Simulation summary

| crystal | symmetry | functional | volume of the conventional unit cell (6 atoms) [Å³] |
|---|---|---|---|
| MoPt5 | P-62m | DFT (PBEsol) | 90.06 |